Within r2SCAN, Al2GeO4 (Ama2) (evaluated at temperature T = 300 K) is found to have a median free path (heat carriers) of 64 nm, a median speed (heat carriers) of 3.2 km/s and a median lifetime (heat carriers) of 18 ps.